Computed values

Calculations on rhombohedral Li$_4$NCl (R$\bar{3}$m, no. 166) with r2SCAN yield a constant-volume heat capacity (Cv, 50 K) of 13.8 J/(mol K), a constant-volume heat capacity (Cv, 100 K) of 45.6 J/(mol K), a constant-volume heat capacity (Cv, 200 K) of 92.4 J/(mol K), a constant-volume heat capacity (Cv, 298 K) of 116.4 J/(mol K), a constant-volume heat capacity (Cv, 600 K) of 139.8 J/(mol K) and a constant-volume heat capacity (Cv, 1000 K) of 145.8 J/(mol K).
With r2SCAN, we obtain for NaHF2 (R-3m) a constant-volume heat capacity (Cv, 50 K) of 15.6 J/(mol K), a constant-volume heat capacity (Cv, 100 K) of 39.6 J/(mol K), a constant-volume heat capacity (Cv, 200 K) of 59.2 J/(mol K), a constant-volume heat capacity (Cv, 298 K) of 67.6 J/(mol K), a constant-volume heat capacity (Cv, 600 K) of 83.6 J/(mol K) and a constant-volume heat capacity (Cv, 1000 K) of 92.4 J/(mol K). When it is measured, the heat capacity is 75 J/(mol K) (298 K).
Calculations on olivine-type LiFeAsO$_4$ with r²SCAN+U yield a constant-volume heat capacity (Cv, 50 K) of 18.2 J/(mol K), a constant-volume heat capacity (Cv, 100 K) of 55.3 J/(mol K), a constant-volume heat capacity (Cv, 200 K) of 105.0 J/(mol K), a constant-volume heat capacity (Cv, 298 K) of 130.9 J/(mol K), a constant-volume heat capacity (Cv, 600 K) of 159.6 J/(mol K) and a constant-volume heat capacity (Cv, 1000 K) of 168.7 J/(mol K).
With r2SCAN, we obtain for Y2O2(CN2) (P-3m1) a constant-volume heat capacity (Cv, 50 K) of 14.7 J/(mol K), a constant-volume heat capacity (Cv, 100 K) of 52.5 J/(mol K), a constant-volume heat capacity (Cv, 200 K) of 101.5 J/(mol K), a constant-volume heat capacity (Cv, 298 K) of 126.0 J/(mol K), a constant-volume heat capacity (Cv, 600 K) of 153.3 J/(mol K) and a constant-volume heat capacity (Cv, 1000 K) of 164.5 J/(mol K).
With r2SCAN, we obtain for SnGeO4 (I41md) a constant-volume heat capacity (Cv, 50 K) of 10.2 J/(mol K), a constant-volume heat capacity (Cv, 100 K) of 36.6 J/(mol K), a constant-volume heat capacity (Cv, 200 K) of 80.4 J/(mol K), a constant-volume heat capacity (Cv, 298 K) of 106.8 J/(mol K), a constant-volume heat capacity (Cv, 600 K) of 135.6 J/(mol K) and a constant-volume heat capacity (Cv, 1000 K) of 144.6 J/(mol K).
With r²SCAN+rVV10, we obtain for tetragonal Cu$_2$CrS$_4$ (P$\bar{4}$2m, no. 111) a constant-volume heat capacity (Cv, 50 K) of 35.7 J/(mol K), a constant-volume heat capacity (Cv, 100 K) of 79.1 J/(mol K), a constant-volume heat capacity (Cv, 200 K) of 130.9 J/(mol K), a constant-volume heat capacity (Cv, 298 K) of 151.2 J/(mol K), a constant-volume heat capacity (Cv, 600 K) of 168.0 J/(mol K) and a constant-volume heat capacity (Cv, 1000 K) of 172.2 J/(mol K).
With r2SCAN, we obtain for pyrochlore In$_2$Ge$_2$O$_7$ a constant-volume heat capacity (Cv, 50 K) of 31 J/(mol K), a constant-volume heat capacity (Cv, 100 K) of 79 J/(mol K), a constant-volume heat capacity (Cv, 200 K) of 157 J/(mol K), a constant-volume heat capacity (Cv, 298 K) of 202 J/(mol K), a constant-volume heat capacity (Cv, 600 K) of 251 J/(mol K) and a constant-volume heat capacity (Cv, 1000 K) of 265 J/(mol K).
With r2SCAN, we obtain for orthorhombic ordered Ga$_{0.25}$Al$_{0.75}$N (Pmn2$_1$, no. 31) a constant-volume heat capacity (Cv, 50 K) of 1.4 J/(mol K), a constant-volume heat capacity (Cv, 100 K) of 7.4 J/(mol K), a constant-volume heat capacity (Cv, 200 K) of 20.8 J/(mol K), a constant-volume heat capacity (Cv, 298 K) of 31.0 J/(mol K), a constant-volume heat capacity (Cv, 600 K) of 43.6 J/(mol K) and a constant-volume heat capacity (Cv, 1000 K) of 47.4 J/(mol K).
Calculations on orthorhombic Ag$_3$SbS$_4$ (Pmn2$_1$, no. 31) with r2SCAN yield a constant-volume heat capacity (Cv, 50 K) of 82.4 J/(mol K), a constant-volume heat capacity (Cv, 100 K) of 130.4 J/(mol K), a constant-volume heat capacity (Cv, 200 K) of 172.8 J/(mol K), a constant-volume heat capacity (Cv, 298 K) of 186.4 J/(mol K), a constant-volume heat capacity (Cv, 600 K) of 196.0 J/(mol K) and a constant-volume heat capacity (Cv, 1000 K) of 198.4 J/(mol K).
Calculations on orthorhombic Ag$_2$TiSnS$_4$ (Pmn2$_1$, no. 31) with r2SCAN yield a constant-volume heat capacity (Cv, 50 K) of 80.0 J/(mol K), a constant-volume heat capacity (Cv, 100 K) of 128.8 J/(mol K), a constant-volume heat capacity (Cv, 200 K) of 170.4 J/(mol K), a constant-volume heat capacity (Cv, 298 K) of 184.8 J/(mol K), a constant-volume heat capacity (Cv, 600 K) of 195.2 J/(mol K) and a constant-volume heat capacity (Cv, 1000 K) of 198.4 J/(mol K).
Calculations on cubic Ba$_2$ErSbO$_6$ (Fm$\bar{3}$m, no. 225) with r2SCAN yield a constant-volume heat capacity (Cv, 50 K) of 49 J/(mol K), a constant-volume heat capacity (Cv, 100 K) of 109 J/(mol K), a constant-volume heat capacity (Cv, 200 K) of 173 J/(mol K), a constant-volume heat capacity (Cv, 298 K) of 204 J/(mol K), a constant-volume heat capacity (Cv, 600 K) of 235 J/(mol K) and a constant-volume heat capacity (Cv, 1000 K) of 244 J/(mol K).
With r²SCAN+rVV10, we obtain for trigonal Pd$_3$As$_2$S$_8$ (P$\bar{3}$m1, no. 164) a constant-volume heat capacity (Cv, 50 K) of 81 J/(mol K), a constant-volume heat capacity (Cv, 100 K) of 162 J/(mol K), a constant-volume heat capacity (Cv, 200 K) of 254 J/(mol K), a constant-volume heat capacity (Cv, 298 K) of 287 J/(mol K), a constant-volume heat capacity (Cv, 600 K) of 315 J/(mol K) and a constant-volume heat capacity (Cv, 1000 K) of 321 J/(mol K).